| Formula | Symmetry | Functional | Result |
|---|---|---|---|
| orthorhombic Nb₂B₃ | #63 | r²SCAN | Nb a-axis RMS displacement at 298 K 0.048 Å; rms displacement of Nb along the b axis at 298 K 0.044 Å; 298 K rms displacement ⟨u_c²⟩^(1/2) of niobium atoms 0.044 Å; B a-axis RMS displacement at 298 K 0.062 Å; rms displacement of B along the b axis at 298 K 0.059 Å; 298 K rms displacement ⟨u_c²⟩^(1/2) of boron atoms 0.057 Å |
| monoclinic BaCl₂·2H₂O | #14 | r²SCAN | Ba a-axis RMS displacement at 298 K 0.129 Å; rms displacement of Ba along the b axis at 298 K 0.139 Å; 298 K rms displacement ⟨u_c²⟩^(1/2) of barium atoms 0.126 Å; O a-axis RMS displacement at 298 K 0.153 Å; rms displacement of O along the b axis at 298 K 0.139 Å; 298 K rms displacement ⟨u_c²⟩^(1/2) of oxygen atoms 0.153 Å |
| CaLa2SnO6 | R-3 | r²SCAN | 298 K rms displacement ⟨u_c²⟩^(1/2) of calcium atoms 0.078 Å; square root of the mean-square displacement (MSD) of Ca along an axis normal to c at 298 K 0.072 Å; 298 K rms displacement ⟨u_c²⟩^(1/2) of lanthanum atoms 0.105 Å; square root of the mean-square displacement (MSD) of La along an axis normal to c at 298 K 0.082 Å; 298 K rms displacement ⟨u_c²⟩^(1/2) of tin atoms 0.065 Å; square root of the mean-square displacement (MSD) of Sn along an axis normal to c at 298 K 0.060 Å |
| monoclinic PdLaKO₃ | #12 | r²SCAN | K a-axis RMS displacement at 298 K 0.107 Å; rms displacement of K along the b axis at 298 K 0.127 Å; 298 K rms displacement ⟨u_c²⟩^(1/2) of potassium atoms 0.107 Å; La a-axis RMS displacement at 298 K 0.064 Å; rms displacement of La along the b axis at 298 K 0.070 Å; 298 K rms displacement ⟨u_c²⟩^(1/2) of lanthanum atoms 0.093 Å |
| Ba2Y3Si2O8F5 | Pba2 | r²SCAN | Si a-axis RMS displacement at 298 K 0.070 Å; rms displacement of Si along the b axis at 298 K 0.066 Å; 298 K rms displacement ⟨u_c²⟩^(1/2) of silicon atoms 0.070 Å; O a-axis RMS displacement at 298 K 0.092 Å; rms displacement of O along the b axis at 298 K 0.088 Å; 298 K rms displacement ⟨u_c²⟩^(1/2) of oxygen atoms 0.093 Å |
| tetragonal TiHf₂O₆ | #136 | r²SCAN | 298 K rms displacement ⟨u_c²⟩^(1/2) of hafnium atoms 0.055 Å; square root of the mean-square displacement (MSD) of Hf along an axis normal to c at 298 K 0.069 Å; 298 K rms displacement ⟨u_c²⟩^(1/2) of titanium atoms 0.060 Å; square root of the mean-square displacement (MSD) of Ti along an axis normal to c at 298 K 0.075 Å; 298 K rms displacement ⟨u_c²⟩^(1/2) of oxygen atoms 0.067 Å; square root of the mean-square displacement (MSD) of O along an axis normal to c at 298 K 0.077 Å |
| CsCu3O2 | P-3m1 | r²SCAN | 298 K rms displacement ⟨u_c²⟩^(1/2) of cesium atoms 0.148 Å; square root of the mean-square displacement (MSD) of Cs along an axis normal to c at 298 K 0.199 Å; 298 K rms displacement ⟨u_c²⟩^(1/2) of copper atoms 0.156 Å; square root of the mean-square displacement (MSD) of Cu along an axis normal to c at 298 K 0.127 Å; 298 K rms displacement ⟨u_c²⟩^(1/2) of oxygen atoms 0.153 Å; square root of the mean-square displacement (MSD) of O along an axis normal to c at 298 K 0.143 Å |
| NaCa3RuO6 | R-3c | r²SCAN | 298 K rms displacement ⟨u_c²⟩^(1/2) of sodium atoms 0.070 Å; square root of the mean-square displacement (MSD) of Na along an axis normal to c at 298 K 0.102 Å; 298 K rms displacement ⟨u_c²⟩^(1/2) of calcium atoms 0.079 Å; square root of the mean-square displacement (MSD) of Ca along an axis normal to c at 298 K 0.081 Å; 298 K rms displacement ⟨u_c²⟩^(1/2) of ruthenium atoms 0.056 Å; square root of the mean-square displacement (MSD) of Ru along an axis normal to c at 298 K 0.058 Å |
| orthorhombic ErSeO₃Cl | #62 | r²SCAN | Cl a-axis RMS displacement at 298 K 0.125 Å; rms displacement of Cl along the b axis at 298 K 0.178 Å; 298 K rms displacement ⟨u_c²⟩^(1/2) of chlorine atoms 0.117 Å; O a-axis RMS displacement at 298 K 0.133 Å; rms displacement of O along the b axis at 298 K 0.108 Å; 298 K rms displacement ⟨u_c²⟩^(1/2) of oxygen atoms 0.122 Å |
| monoclinic Ti₆C₃N₂ | #12 | r²SCAN | N a-axis RMS displacement at 298 K 0.059 Å; rms displacement of N along the b axis at 298 K 0.059 Å; 298 K rms displacement ⟨u_c²⟩^(1/2) of nitrogen atoms 0.055 Å |
| orthorhombic NiYbSi₂ | #63 | r²SCAN | Si a-axis RMS displacement at 298 K 0.087 Å; rms displacement of Si along the b axis at 298 K 0.072 Å; 298 K rms displacement ⟨u_c²⟩^(1/2) of silicon atoms 0.073 Å |
| rhombohedral CrIn₂ScO₆ | #146 | r2SCAN+U | 298 K rms displacement ⟨u_c²⟩^(1/2) of oxygen atoms 0.076 Å; square root of the mean-square displacement (MSD) of O along an axis normal to c at 298 K 0.069 Å |
| herderite (CaBePO₄F) | - | r²SCAN | P a-axis RMS displacement at 298 K 0.070 Å; rms displacement of P along the b axis at 298 K 0.063 Å; 298 K rms displacement ⟨u_c²⟩^(1/2) of phosphorus atoms 0.059 Å; O a-axis RMS displacement at 298 K 0.088 Å; rms displacement of O along the b axis at 298 K 0.085 Å; 298 K rms displacement ⟨u_c²⟩^(1/2) of oxygen atoms 0.082 Å |
| orthorhombic HfLiRbS₃ | #63 | r²SCAN | Hf a-axis RMS displacement at 298 K 0.075 Å; rms displacement of Hf along the b axis at 298 K 0.109 Å; 298 K rms displacement ⟨u_c²⟩^(1/2) of hafnium atoms 0.083 Å; S a-axis RMS displacement at 298 K 0.088 Å; rms displacement of S along the b axis at 298 K 0.101 Å; 298 K rms displacement ⟨u_c²⟩^(1/2) of sulfur atoms 0.090 Å |
| triclinic Tb₂CuS₂O₁₄Te₂ | #2 | r²SCAN | Tb a-axis RMS displacement at 298 K 0.078 Å; rms displacement of Tb along the b axis at 298 K 0.075 Å; 298 K rms displacement ⟨u_c²⟩^(1/2) of terbium atoms 0.080 Å; Cu a-axis RMS displacement at 298 K 0.073 Å; rms displacement of Cu along the b axis at 298 K 0.098 Å; 298 K rms displacement ⟨u_c²⟩^(1/2) of copper atoms 0.091 Å |
| SrGd2O4 | Pnma | r²SCAN | Sr a-axis RMS displacement at 298 K 0.086 Å; rms displacement of Sr along the b axis at 298 K 0.083 Å; 298 K rms displacement ⟨u_c²⟩^(1/2) of strontium atoms 0.083 Å; Gd a-axis RMS displacement at 298 K 0.072 Å; rms displacement of Gd along the b axis at 298 K 0.062 Å; 298 K rms displacement ⟨u_c²⟩^(1/2) of gadolinium atoms 0.068 Å |